Calculated properties

* Ba4AuSb2 (space group R-3m, No. 166), Mössbauer signal from 121Sb nuclei: r2SCAN+rVV10 isomer shift (IS) at the Sb site relative to InSb 1.04 mm/s, Sb quadrupole interaction eQV_zz -0.05 mm/s, electric field gradient (EFG) Vzz at antimony nuclei 0.12 ×10²¹ V/m², Sb-site field-gradient asymmetry parameter 0.00
* Fe4RuIr3 (space group I4/mmm, No. 139): r2SCAN with spin–orbit coupling MAE/V 1.62 MJ/m³, MAE 0.27 meV per magnetic atom
* HoFe2B2 (space group I4/mmm, No. 139): r2SCAN bulk elastic modulus 148 GPa
* Ca2IrO5 (space group Pnma, No. 62): r2SCAN+rVV10 shear modulus 57 GPa, tensile modulus 144 GPa